- Zn3Ni4Sb2O12 [#15]: r2SCAN+U Ni spin moment magnitude (with SOC) 1.68 μB
- YTlPbI6 [P312]: PET-OMat-S (machine-learned potential) lowest ω_opt(Γ) (< 0 if imaginary) 14.81 cm-1
- Zn contact on diamond(001): r2SCAN with HSE06 band edges (remark: this method failed its lab check) Schottky barrier to the conduction band 4.54 eV, Schottky barrier to the valence band 0.75 eV [expt.: Zn on C (diamond): Schottky barrier for holes 0.92 eV ((001) face, hydrogen-terminated surface, I-V)]
- Na2LaScTe4 [#10]: hybrid DFT (HSE06) V/N 32.0 Å3/atom
- NdMoO4Br [#2]: r2SCAN shifted to the HSE06 gap index of refraction at 3° to the b-axis for a wavelength of 589 nm 1.94, refractive index (589 nm, nearly ⊥ bc plane) 2.07, principal refractive index at 589 nm (axis inclined 18° to c) 2.12
- Cr7(PO4)6 [#2]: hybrid DFT (HSE06) V/N 10.9 Å3/atom
- Cs3RbK4Cl8 [#166]: r2SCAN+rVV10 average Bader volume per Cs atom 38.6 Å³, average Bader volume per Rb atom 29.7 Å³, average Bader volume per K atom 21.9 Å³, average Bader volume per Cl atom 39.5 Å³
- TaS2BrCl [#2]: r2SCAN+rVV10 energy above hull (E_hull) 25 meV atom⁻¹, cohesive energy 4.54 eV/atom, crystal density 5.21 g/cm^3, energy of formation including the spin-orbit interaction -1.081 eV/atom
- Sc4PtInAlGa [#160]: DFT (LDA) (remark: doubtful: it includes the strain energy of another functional's geometry) formation energy -0.70 eV/atom
- Y5Ti3N8 [#166]: DFT (LDA) DOS within ~0.4 eV of EF 0.285 states/eV per atom
- Hf2Zr6Pd3Ag [#123]: DFT (r2SCAN) bulk elastic modulus 126 GPa
- BaPr2MnS5 [#140]: DFT (r2SCAN) average QTAIM charge of Ba 1.54 e, average QTAIM charge of Pr 1.95 e, average QTAIM charge of Mn 1.17 e, average QTAIM charge of S -1.32 e
- InP with an amorphous Hf2Y2O7 overlayer: r2SCAN with hybrid band edges (remark: a learned potential made the glass; this method failed its lab check) electron injection barrier 2.709 eV, hole injection barrier 2.146 eV
- RhNbO4 [#13]: r2SCAN shifted to the HSE06 gap refractive index along the b axis at 589 nm 2.87, n(589 nm) at 40° from the a axis 2.92, principal refractive index at 589 nm (axis inclined 41° to c) 3.01
- MgNi3 (0001) [#194], thickness t = 8.2 Å: DFT (r2SCAN) (remark: doubtful) net magnetization 0.41 μ_B/atom
- Rb2NaBi [#194]: r2SCAN+rVV10 energy above hull (E_hull) 0.0 meV atom⁻¹, cohesive energy 1.84 eV/atom, crystal density 3.94 g/cm^3, energy of formation including the spin-orbit interaction -0.499 eV/atom
- CdGa2SnAs4 [#82]: DFT (r2SCAN) V/N 25.4 Å3/atom
- Sc5Ru4Zn [#123]: DFT (r2SCAN) density of states at the Fermi energy 0.61 per eV per atom
- GeSi2As4 [I-42m]: DFT (r2SCAN) electron effective mass m* 0.29 m₀
- GaAlS3 [#9]: DFT (r2SCAN) maximum phonon frequency 534 cm-1, highest LO phonon frequency at Γ 534 cm-1, average phonon wavenumber 257 cm-1, Debye temperature from the mean phonon frequency 493 K, max. phononic bandgap width 38 cm-1, ZPE 47.8 meV atom⁻¹
- YAu2Zn6 [#123]: DFT (r2SCAN) Vzz(Y) 7.16 ×10²¹ V/m², asymmetry parameter η of the Y EFG tensor 0.00
- ZrRh2Cu [#139]: SevenNet-0 (machine-learned potential) lowest ω_opt(Γ) (< 0 if imaginary) 102.4 cm-1
- K3Cr4O12(PO4) [#9]: DFT (r2SCAN) closest P–O contact distance 1.52 Å, closest Cr–O contact distance 1.59 Å, closest K–O contact distance 2.66 Å
- Fm-3m GeTe(100)/P-4m2 HgCdTe2(001) [zincblende (100)] interface: r2SCAN+rVV10 work of separation per unit area 0.32 J m⁻², shortest nearest-neighbour distance across the interface 3.18 Å, interface dipole Δ -0.05 eV